Calculated properties

| Formula | Space group | Theory | Result |
|---|---|---|---|
| MgAlFe2Ni4C2 | I4/mmm | SevenNet-l3i5 (machine-learned potential) | conventional cell volume (Z = 2) 220.3 Å³ |
| ErSi | Cmcm | r2SCAN0 | conventional cell volume 165.2 Å³; number of atoms in the cell 8; volume per atom 20.65 Å³ |
| Ge5Si | Imm2 | DFT (PBEsol) | conventional cell volume 269.3 Å³; number of atoms in the cell 12; volume per atom 22.44 Å³ |
| Ca3CoC4 | C2/m | r2SCAN meta-GGA | conventional cell volume (16 atoms) 242.4 Å³ |
| MgInSn2 | P4/mmm | r2SCAN meta-GGA | conventional cell volume 101.5 Å³; number of atoms in the cell 4 |
| Sr2PaVS6 | P21/c | r2SCAN meta-GGA | conventional cell volume (Z = 2) 473.0 Å³; volume per atom 23.65 Å³ |
| NaNbO2 | P63/mmc | r2SCAN meta-GGA | conventional cell volume 88.33 Å³; number of formula units Z 2 |
| CsNb18V12Mo2Cr15Si8Te2 | P-6m2 | r2SCAN meta-GGA | conventional cell volume 900.7 Å³; number of atoms in the cell 58 |